Computed values

Calculations on HfClF3 (space group Cmcm) with r²SCAN+rVV10 yield a frequency of the lowest-lying optical mode of -63 cm^-1 and a wavenumber of the highest vibrational mode at the Brillouin zone center with TO–LO splitting of 580 cm^-1. With r²SCAN+rVV10, we obtain for NbOBr3 (space group P-421m) a frequency of the lowest-lying optical mode of 21 cm^-1, a wavenumber of the highest vibrational mode at the Brillouin zone center with TO–LO splitting of 820 cm^-1, a total width of the hyperbolic bands of 265 cm^-1 and a lowest polar phonon frequency of 122 cm^-1. Calculations on Ba2CaCl6 (space group Immm) with r²SCAN+rVV10 yield a frequency of the lowest-lying optical mode of 63 cm^-1 and a phonon ω_max of 241 cm^-1. With r2SCAN, we obtain for HfNiH3 (space group Cmcm) a frequency of the lowest-lying optical mode of 91 cm^-1, a highest Γ-point phonon frequency without LO–TO splitting of 1364 cm^-1 and a vibrational frequency of hydrogen moving in phase with its own copies of 1109 cm^-1. With r²SCAN+rVV10, we obtain for monoclinic Na2ZrCl6 a frequency of the lowest-lying optical mode of 35 cm^-1, a wavenumber of the highest vibrational mode at the Brillouin zone center with TO–LO splitting of 355 cm^-1, a total width of the hyperbolic bands of 97 cm^-1 and a lowest polar phonon frequency of 55 cm^-1. With r²SCAN+rVV10, we obtain for KTaB2O6 (space group Pna21) a frequency of the lowest-lying optical mode of 23 cm^-1, a wavenumber of the highest vibrational mode at the Brillouin zone center with TO–LO splitting of 1545 cm^-1, a total width of the hyperbolic bands of 781 cm^-1 and a lowest polar phonon frequency of 61 cm^-1. Calculations on CsTaO3 (space group P4/nmm) with r2SCAN yield a frequency of the lowest-lying optical mode of -84 cm^-1. Calculations on LaO(ClO2) (space group Pcca) with r²SCAN+rVV10 yield a frequency of the lowest-lying optical mode of 72 cm^-1, a wavenumber of the highest vibrational mode at the Brillouin zone center with TO–LO splitting of 869 cm^-1, a total width of the hyperbolic bands of 301 cm^-1 and a lowest polar phonon frequency of 72 cm^-1. With r²SCAN+rVV10, we obtain for cubic Na3SbS4 a frequency of the lowest-lying optical mode of 63 cm^-1, a wavenumber of the highest vibrational mode at the Brillouin zone center with TO–LO splitting of 400 cm^-1 and a vibrational frequency of sodium moving in phase with its own copies of 136 cm^-1. Calculations on SrS4O13 (space group C2/c) with r²SCAN+rVV10 yield a frequency of the lowest-lying optical mode of 14 cm^-1, a wavenumber of the highest vibrational mode at the Brillouin zone center with TO–LO splitting of 1439 cm^-1, a total width of the hyperbolic bands of 466 cm^-1 and a lowest polar phonon frequency of 131 cm^-1. With r²SCAN+rVV10, we obtain for LaCuOS (space group P4/nmm) a frequency of the lowest-lying optical mode of 67 cm^-1, a wavenumber of the highest vibrational mode at the Brillouin zone center with TO–LO splitting of 566 cm^-1 and a total width of the hyperbolic bands of 253 cm^-1. With r²SCAN+rVV10, we obtain for TlGaSn2Se6 (space group P1) a frequency of the lowest-lying optical mode of 20 cm^-1, a wavenumber of the highest vibrational mode at the Brillouin zone center with TO–LO splitting of 266 cm^-1 and a vibrational frequency of thallium moving in phase with its own copies of 29 cm^-1. Calculations on Cs3LaI4Br2 (space group P21/c) with r²SCAN+rVV10 yield a frequency of the lowest-lying optical mode of 12 cm^-1 and a phonon ω_max of 164 cm^-1. Calculations on BN (space group Immm) with r²SCAN+D4 yield a frequency of the lowest-lying optical mode of 186 cm^-1, a wavenumber of the highest vibrational mode at the Brillouin zone center with TO–LO splitting of 1632 cm^-1 and a total width of the hyperbolic bands of 664 cm^-1. With r²SCAN+rVV10, we obtain for BiBr3 (space group C2/m) a frequency of the lowest-lying optical mode of 36 cm^-1 and a phonon ω_max of 186 cm^-1. With r²SCAN+rVV10, we obtain for 6R-PbI2 a frequency of the lowest-lying optical mode of 60 cm^-1 and a phonon ω_max of 125 cm^-1. With r²SCAN+rVV10, we obtain for Li3BN2 (space group C2/c) a frequency of the lowest-lying optical mode of 139 cm^-1, a wavenumber of the highest vibrational mode at the Brillouin zone center with TO–LO splitting of 1834 cm^-1 and a total width of the hyperbolic bands of 476 cm^-1. Calculations on NaCuTe (space group P63/mmc) with r²SCAN+rVV10 yield a frequency of the lowest-lying optical mode of 44 cm^-1, a wavenumber of the highest vibrational mode at the Brillouin zone center with TO–LO splitting of 208 cm^-1 and a vibrational frequency of sodium moving in phase with its own copies of 140 cm^-1. Calculations on KNbO3 (space group Pnma) with r2SCAN yield a frequency of the lowest-lying optical mode of 109 cm^-1, a lowest polar phonon frequency of 174 cm^-1 and a Reststrahlen band width (Re ε < 0) within 30–330 cm⁻¹ of 93 cm^-1. With r²SCAN+rVV10, we obtain for Cs2SrI4 (space group I4/mmm) a frequency of the lowest-lying optical mode of 37 cm^-1 and a phonon ω_max of 119 cm^-1. With r²SCAN+rVV10, we obtain for Ta3O7F (space group Cmmm) a frequency of the lowest-lying optical mode of -50 cm^-1 and a wavenumber of the highest vibrational mode at the Brillouin zone center with TO–LO splitting of 971 cm^-1. With r²SCAN+rVV10, we obtain for Cs3HfTe3I (space group P63) a frequency of the lowest-lying optical mode of 7 cm^-1 and a wavenumber of the highest vibrational mode at the Brillouin zone center with TO–LO splitting of 170 cm^-1. Calculations on ZrP2O6F2 (space group P-3m1) with r²SCAN+rVV10 yield a frequency of the lowest-lying optical mode of 12 cm^-1 and a wavenumber of the highest vibrational mode at the Brillouin zone center with TO–LO splitting of 1291 cm^-1. Calculations on ZnUO4 (space group Imma) with r²SCAN+rVV10 yield a frequency of the lowest-lying optical mode of 66 cm^-1, a wavenumber of the highest vibrational mode at the Brillouin zone center with TO–LO splitting of 784 cm^-1 and a total width of the hyperbolic bands of 495 cm^-1. With r²SCAN+rVV10, we obtain for BiScTe3 (space group C2/m) a frequency of the lowest-lying optical mode of 42 cm^-1 and a wavenumber of the highest vibrational mode at the Brillouin zone center with TO–LO splitting of 225 cm^-1. With r²SCAN+rVV10, we obtain for NaSnP (space group R3m) a frequency of the lowest-lying optical mode of 103 cm^-1, a wavenumber of the highest vibrational mode at the Brillouin zone center with TO–LO splitting of 326 cm^-1 and a vibrational frequency of sodium moving in phase with its own copies of 122 cm^-1. Calculations on Ta3SnH2 (space group Ama2) with r2SCAN yield a frequency of the lowest-lying optical mode of 88 cm^-1, a highest Γ-point phonon frequency without LO–TO splitting of 1568 cm^-1 and a vibrational frequency of hydrogen moving in phase with its own copies of 1277 cm^-1. Calculations on TlScO2 (space group R-3m) with r²SCAN+rVV10 yield a frequency of the lowest-lying optical mode of 36 cm^-1 and a wavenumber of the highest vibrational mode at the Brillouin zone center with TO–LO splitting of 585 cm^-1. With r²SCAN+rVV10, we obtain for TlPdPS4 (space group P42/mcm) a frequency of the lowest-lying optical mode of 23 cm^-1, a wavenumber of the highest vibrational mode at the Brillouin zone center with TO–LO splitting of 604 cm^-1 and a vibrational frequency of thallium moving in phase with its own copies of 38 cm^-1. Calculations on BiF3 (space group Pmmn) with r2SCAN yield a frequency of the lowest-lying optical mode of -115 cm^-1. Calculations on Li2BeF4 (space group Fddd) with r²SCAN+rVV10 yield a frequency of the lowest-lying optical mode of -156 cm^-1 and a wavenumber of the highest vibrational mode at the Brillouin zone center with TO–LO splitting of 974 cm^-1. Calculations on K4In13Bi10 (space group I-43m) with r²SCAN+rVV10 yield a frequency of the lowest-lying optical mode of 18 cm^-1, a highest Γ-point phonon frequency without LO–TO splitting of 164 cm^-1 and a vibrational frequency of potassium moving in phase with its own copies of 49 cm^-1.